First-principles data

## CuIr2W [P4/mmm], with the lattice vectors of WIr2Al
PBE results
density of states within about 0.2 eV of the Fermi level: 0.765 states/eV per atom
mean Fermi velocity: 5.411 10⁵ m/s

## L12 Ni3Ge [Pm-3m], ε_[111] = +2.4%, uniaxial
PBEsol results
remark: doubtful
density of states within about 0.2 eV of the Fermi level: 0.486 states/eV per atom

## TlV2S2 [I4/mmm], with the lattice vectors of Ni2TlS2
PBE results
density of states within about 0.2 eV of the Fermi level: 0.558 states/eV per atom

## MAX-phase Ti2CGe, ε_[0001] = +0.75%, uniaxial
LDA (VWN) results
remark: doubtful
density of states within about 0.2 eV of the Fermi level: 0.397 states/eV per atom

## CsCl-type AlIr
PBE results
remark: doubtful
density of states within about 0.2 eV of the Fermi level: 0.286 states/eV per atom

## L10 CuNi [P4/mmm]
LDA results
remark: doubtful
density of states within about 0.2 eV of the Fermi level: 1.127 states/eV per atom

## B2 MgAg [Pm-3m]
PBEsol+D3(BJ) results
density of states within about 0.2 eV of the Fermi level: 0.274 states/eV per atom
mean Fermi velocity: 12.81 10⁵ m/s

## InTi2 [I4/mmm]
LAK results
density of states within about 0.2 eV of the Fermi level: 0.982 states/eV per atom
mean Fermi velocity: 2.814 10⁵ m/s

## Nb2WHfN4 [P-6m2]
PBE results
density of states within about 0.2 eV of the Fermi level: 0.362 states/eV per atom

## Cu2TaTi [P-6m2]
PBEsol results
density of states within about 0.2 eV of the Fermi level: 0.995 states/eV per atom
Drude plasma energy (mean over directions): 4.533 eV
Drude plasma energy (in the basal plane): 4.388 eV
Drude plasma energy (along c): 4.810 eV
resistivity times mean free path, ρλ (mean over directions): 9.641 10⁻¹⁶ Ω m²
resistivity times mean free path, ρλ (in the basal plane): 10.00 10⁻¹⁶ Ω m²

## Au, (111)-oriented surface, 9.3 Å thick film
PBE+SOC results
density of states within about 0.2 eV of the Fermi level: 0.318 states/eV per atom

## ordered Sn0.5Ge0.25Si0.25 [C2/m]
LAK results
remark: doubtful
density of states within about 0.2 eV of the Fermi level: 0.028 states/eV per atom

## Zr2HfMg [Pmm2], pressurized to 8 GPa
PBEsol results
density of states within about 0.2 eV of the Fermi level: 1.037 states/eV per atom
mean Fermi velocity: 2.239 10⁵ m/s

## InTe [Fm-3m]
PBE+D3 results
density of states within about 0.2 eV of the Fermi level: 0.482 states/eV per atom
mean Fermi velocity: 9.620 10⁵ m/s
Drude plasma energy (mean over directions): 6.592 eV
resistivity times mean free path, ρλ (mean over directions): 12.01 10⁻¹⁶ Ω m²

## Pt, pressurized to 2.5 GPa
PBE results
density of states within about 0.2 eV of the Fermi level: 1.756 states/eV per atom
mean Fermi velocity: 4.354 10⁵ m/s

## AlPtTi2 [I4/mmm]
PBE results
density of states within about 0.2 eV of the Fermi level: 1.189 states/eV per atom
mean Fermi velocity: 3.377 10⁵ m/s